r²SCAN predicts that monoclinic ScYGeO5 in C2/c, no. 15 has a unit-cell volume (32 atoms) of 404.5 Å³.
vdW-DF3-opt2 gives tetragonal Zn3Hf in P4/mmm, no. 123 a volume of the conventional unit cell (4 atoms) of 62.73 Å³.